DFT results

According to r²SCAN+rVV10, monoclinic strontium zinc germanide (SrZnGe2) in P21/m has a net moment of 0.00 μB/formula unit.
According to r²SCAN+rVV10, tetragonal ClCrS in I41md has a net moment of 3.0 μB/formula unit.
At the AM05 level, cubic europium sulfide (Eu3S4) in I-43d shows a net moment of 19.00 μB/formula unit.
According to r2SCAN, tetragonal NiP20Si9Zn10 in I-4 has a net moment of 2.0 μB/formula unit.
According to PBEsol, NiMnO3 in R3 (remark: another spin order may be lower) has a net moment of 2.0 μB/formula unit.
According to PBE+D3(BJ), Re2S2SeTe in P3m1 has a net moment of 0.50 μB/formula unit.
According to r2SCAN, TiRhIrGa in F-43m has a net moment of 0.9 μB/formula unit.
At the PBE level, trigonal gadolinium lutetium oxide (GdLuO3) in P3m1 (remark: another spin order may be lower) shows a net moment of 7.0 μB/formula unit.
According to PBE, tetragonal rubidium aluminum fluoride (Rb2AlF5) in P4/mmm has a net moment of 0.00 μB/formula unit.
At the r²SCAN+U level, rhombohedral cesium cerium indium iodide (CsCeIn2I6) in R3 shows a net moment of 1.0 μB/formula unit.
According to r²SCAN+U, tetragonal aluminum chromium molybdenum oxide (AlCrMoO6) in P42nm has a net moment of 0.00 μB/formula unit.
At the r²SCAN+rVV10 level, Cs4CrSnBr12 in R-3m (remark: another spin order may be lower) shows a net moment of 2.62 μB/formula unit.
At the r²SCAN+rVV10 level, orthorhombic cesium potassium telluride (CsKTe3) in Cmc21 shows a net moment of 0.00 μB/formula unit.
According to PBEsol, orthorhombic neodymium manganese oxide (Nd2MnO4) in Fmmm has a net moment of 0.00 μB/formula unit.
At the r2SCAN level, Rb4Ni3RhO8 in Amm2 (remark: the magnetic order is undecided) shows a net moment of 0.00 μB/formula unit.
According to r2SCAN, tetragonal Ti-Nb-Fe compound Ti2NbFe3 in P4/mmm has a net moment of 2.03 μB/formula unit.